CoPt9Al2 (P4/mmm); r²SCAN; number of electrons in occupied 3d states per Co atom 7.5; band center ε_3d − E_F of occupied Co states -3.06 eV; number of electrons in occupied 5d states per Pt atom 9.0; band center ε_5d − E_F of occupied Pt states -3.65 eV; number of electrons in occupied 3p states per Al atom 2.1; band center ε_3p − E_F of occupied Al states -5.11 eV
LiSn3Sb(PO4)6 (R3); r²SCAN; number of electrons in occupied 5p states per Sb atom 1.1; occupied Sb 5p band centre relative to the VBM -6.58 eV; number of electrons in occupied 3p states per P atom 1.0; occupied P 3p band centre relative to the VBM -4.94 eV; number of electrons in occupied 2p states per O atom 5.1; occupied O 2p band centre relative to the VBM -2.60 eV
Ba2Au5Sb3 (Ibam); r2SCAN+rVV10; number of electrons in occupied 5p states per Sb atom 3.9; band center ε_5p − E_F of occupied Sb states -3.36 eV
Pt8Cu2In (C2/m); r²SCAN; number of electrons in occupied 5p states per In atom 2.2; band center ε_5p − E_F of occupied In states -4.78 eV
V(PO4)Cl (C2/c); r2SCAN+U; number of electrons in occupied 3p states per Cl atom 5.4; occupied Cl 3p band centre relative to the VBM -2.16 eV
Tl2CmP2S7 (C2/m); r2SCAN+rVV10; number of electrons in occupied 6s states per Tl atom 1.9; occupied Tl 6s band centre relative to the VBM -3.77 eV; number of electrons in occupied 6p states per Tl atom 0.8; Cm 6d PDOS per atom integrated over occupied states 1.8; Cm 5f PDOS per atom integrated over occupied states 7.1; centre of the filled Cm 5f band with respect to the valence band maximum -2.47 eV
Ba4Bi2N (I4/mmm); r2SCAN+rVV10; number of electrons in occupied 5p states per Ba atom 6.0; band center ε_5p − E_F of occupied Ba states -13.13 eV; number of electrons in occupied 6s states per Bi atom 1.8; band center ε_6s − E_F of occupied Bi states -9.25 eV; number of electrons in occupied 6p states per Bi atom 4.7; band center ε_6p − E_F of occupied Bi states -0.70 eV
C10H10FeN4O10 (P-1); r2SCAN+rVV10; number of electrons in occupied 2p states per N atom 3.0; occupied N 2p band centre relative to the VBM -6.80 eV; number of electrons in occupied 1s states per H atom 0.3; occupied H 1s band centre relative to the VBM -9.32 eV
Eu(TeO3)Cl (Pnma); r²SCAN; number of electrons in occupied 5p states per Te atom 1.9; occupied Te 5p band centre relative to the VBM -3.84 eV; number of electrons in occupied 3p states per Cl atom 5.5; occupied Cl 3p band centre relative to the VBM -1.48 eV; number of electrons in occupied 2p states per O atom 4.9; occupied O 2p band centre relative to the VBM -2.22 eV
Pr3NiGa10 (Pmmm); r²SCAN; number of electrons in occupied 5d states per Pr atom 2.2; band center ε_5d − E_F of occupied Pr states -2.21 eV; number of electrons in occupied 3d states per Ni atom 8.9; band center ε_3d − E_F of occupied Ni states -2.28 eV; number of electrons in occupied 4s states per Ga atom 1.0; band center ε_4s − E_F of occupied Ga states -7.02 eV
Ca3Y3AgS8 (R-3m); r²SCAN; number of electrons in occupied 4d states per Ag atom 9.9; occupied Ag 4d band centre relative to the VBM -2.94 eV; number of electrons in occupied 4d states per Y atom 1.8; number of electrons in occupied 3p states per S atom 5.0; occupied S 3p band centre relative to the VBM -3.24 eV
C16H14ClNO4 (P-1); r2SCAN+rVV10; number of electrons in occupied 2p states per N atom 3.6; occupied N 2p band centre relative to the VBM -5.53 eV; number of electrons in occupied 3p states per Cl atom 5.0; occupied Cl 3p band centre relative to the VBM -3.05 eV